Simulation summary

At the r2SCAN level, Nb₂V₃W₆ [C2/m, monoclinic] shows an average Bader charge of Nb of 0.28 e, an average Bader charge of V of 0.67 e and an average Bader charge of W of -0.43 e. At the r2SCAN+rVV10 level, C15H15NO5 [P-1] shows an average Bader charge of C of 0.28 e, an average Bader charge of H of 0.23 e, an average Bader charge of O of -1.24 e and an average Bader charge of N of -1.37 e. At the r2SCAN+rVV10 level, CsGdSe₂ [R-3m, rhombohedral] shows an average Bader charge of Cs of 0.77 e, an average Bader charge of Gd of 1.88 e and an average Bader charge of Se of -1.32 e. At the r2SCAN+rVV10 level, RbTlAu₂S₂ [Amm2, orthorhombic] shows an average Bader charge of Rb of 0.81 e, an average Bader charge of Tl of 0.60 e, an average Bader charge of Au of -0.01 e and an average Bader charge of S of -0.69 e. At the r2SCAN level, Y₃Pt₄Ge₁₃ [R3c, rhombohedral] shows an average Bader charge of Y of 1.75 e, an average Bader charge of Pt of -1.16 e and an average Bader charge of Ge of -0.05 e. At the r2SCAN+rVV10 level, Cs₂PbCdBr₆ [Fm-3m, cubic] shows an average Bader charge of Cs of 0.88 e, an average Bader charge of Pb of 1.20 e, an average Bader charge of Cd of 1.09 e and an average Bader charge of Br of -0.67 e. At the r2SCAN level, Ca₂MgAsN [P4/mmm, tetragonal] shows an average Bader charge of Ca of 1.40 e, an average Bader charge of Mg of 1.60 e, an average Bader charge of As of -2.15 e and an average Bader charge of N of -2.25 e. At the r2SCAN+rVV10 level, K2HgTeSe [P21/m] shows an average Bader charge of K of 0.80 e, an average Bader charge of Hg of 0.14 e, an average Bader charge of Te of -0.71 e and an average Bader charge of Se of -1.04 e. At the r2SCAN+U level, RbZnMoF6 [Imma] shows an average Bader charge of Rb of 0.94 e, an average Bader charge of Zn of 1.53 e, an average Bader charge of Mo of 2.17 e and an average Bader charge of F of -0.77 e. At the r2SCAN level, Ti4Mn3Ru [Pmmm] shows an average Bader charge of Ti of 1.19 e, an average Bader charge of Mn of -0.99 e and an average Bader charge of Ru of -1.77 e. According to r2SCAN, Nb₆MoIr [Amm2, orthorhombic] has an average Bader charge of Nb of 0.42 e, an average Bader charge of Mo of -0.57 e and an average Bader charge of Ir of -1.97 e. At the r2SCAN level, V₂W₂Al [C2/m, monoclinic] shows an average Bader charge of V of 0.52 e, an average Bader charge of W of -0.72 e and an average Bader charge of Al of 0.41 e. At the r2SCAN level, Zr₂ZnIn [P4/mmm, tetragonal] shows an average Bader charge of Zr of 0.95 e, an average Bader charge of Zn of -1.06 e and an average Bader charge of In of -0.85 e. At the r2SCAN+U level, Ce₄SiBr₆ [Pbam, orthorhombic] shows an average Bader charge of Ce of 1.63 e, an average Bader charge of Si of -2.06 e and an average Bader charge of Br of -0.74 e. At the r2SCAN level, YSc₅Al₆ [Immm, orthorhombic] shows an average Bader charge of Y of 1.26 e, an average Bader charge of Sc of 1.29 e and an average Bader charge of Al of -1.28 e. At the r2SCAN level, SrPt₂GaGe [P4/nmm, tetragonal] shows an average Bader charge of Sr of 1.44 e, an average Bader charge of Pt of -1.13 e, an average Bader charge of Ga of 0.51 e and an average Bader charge of Ge of 0.31 e. At the r2SCAN+U level, Sr2CoO4 [P1] shows an average Bader charge of Sr of 1.60 e, an average Bader charge of Co of 1.74 e and an average Bader charge of O of -1.23 e. At the r2SCAN level, Mg₄AuZn₃ [R-3m, rhombohedral] shows an average Bader charge of Mg of 1.57 e, an average Bader charge of Au of -2.39 e and an average Bader charge of Zn of -1.29 e. According to r2SCAN, CaNb(PO4)2 [C2/m] has an average Bader charge of Ca of 1.70 e, an average Bader charge of Nb of 2.61 e, an average Bader charge of P of 3.88 e and an average Bader charge of O of -1.51 e. At the r2SCAN level, Y₅RhGa₂ [Pbam, orthorhombic] shows an average Bader charge of Y of 1.43 e, an average Bader charge of Rh of -2.72 e and an average Bader charge of Ga of -2.21 e. According to r2SCAN+U+rVV10, PbMn2I8 [C2/m] has an average Bader charge of Pb of 1.00 e, an average Bader charge of Mn of 1.15 e and an average Bader charge of I of -0.41 e. At the r2SCAN level, Th₆AsP₂S₃ [C2/m, monoclinic] shows an average Bader charge of Th of 1.81 e, an average Bader charge of As of -1.85 e, an average Bader charge of P of -2.00 e and an average Bader charge of S of -1.66 e. At the r2SCAN level, FeSi4P4 [P1] shows an average Bader charge of Fe of -0.02 e, an average Bader charge of Si of 1.52 e and an average Bader charge of P of -1.52 e. At the r2SCAN+rVV10 level, BaLaAlSe₄ [P2₁/m, monoclinic] shows an average Bader charge of Ba of 1.50 e, an average Bader charge of La of 1.88 e, an average Bader charge of Al of 2.24 e and an average Bader charge of Se of -1.40 e. According to r2SCAN, Ba₂ZnIn₄Ga₃ [P-4m2, tetragonal] has an average Bader charge of Ba of 1.24 e, an average Bader charge of Zn of -0.25 e, an average Bader charge of In of -0.22 e and an average Bader charge of Ga of -0.45 e. At the r2SCAN level, ScTiPt₂Cu₂Al₂ [P-4m2, tetragonal] shows an average Bader charge of Sc of 1.60 e, an average Bader charge of Ti of 1.51 e, an average Bader charge of Pt of -2.60 e, an average Bader charge of Cu of -0.57 e and an average Bader charge of Al of 1.61 e. According to r2SCAN, Sr₃Pd₂Al₉ [Immm, orthorhombic] has an average Bader charge of Sr of 1.28 e, an average Bader charge of Pd of -2.13 e and an average Bader charge of Al of 0.05 e. According to r2SCAN, Y₃Al₄Si₆ [P-3m1, trigonal] has an average Bader charge of Y of 1.62 e, an average Bader charge of Al of 1.86 e and an average Bader charge of Si of -2.05 e. According to r2SCAN+U, CuCoCrF₆ [P-31c, trigonal] has an average Bader charge of Cu of 0.95 e, an average Bader charge of Co of 1.54 e, an average Bader charge of Cr of 2.00 e and an average Bader charge of F of -0.75 e. At the r2SCAN+rVV10 level, PbIn6Cl8 [R-3] shows an average Bader charge of Pb of 1.30 e, an average Bader charge of In of 0.76 e and an average Bader charge of Cl of -0.73 e. At the r2SCAN+rVV10 level, C12H14N2O3 [P-1] shows an average Bader charge of C of 0.21 e, an average Bader charge of H of 0.05 e, an average Bader charge of O of -0.74 e and an average Bader charge of N of -0.46 e. According to r2SCAN, Nb₁₂Ga₃Si [Pmmm, orthorhombic] has an average Bader charge of Nb of 0.33 e, an average Bader charge of Ga of -0.90 e and an average Bader charge of Si of -1.20 e.